Sc₂O₂(SeO₃) (P2₁/c, No. 14)
functional: r²SCAN
volume of the unit cell: 430.1 Å³
number of atoms in the cell: 32
volume per atom: 13.44 Å³